We ran PET-OMat-S (machine-learned potential) on a neutral Ge monovacancy (VGe) (5-fold site) in Fe2Ge3 (space group P-4c2) (40-atom supercell, Ge-rich conditions) and found that its formation energy E_f is 2.15 eV.